1. tetragonal Ta5Ge3 in I4/mcm: DFT-r2SCAN ∂Pa/∂T at constant strain at 300 K 4.2 MPa/K, temperature derivative of thermal pressure in the b direction at 300 K 4.2 MPa/K, c-axis thermal pressure coefficient at 300 K 5.3 MPa/K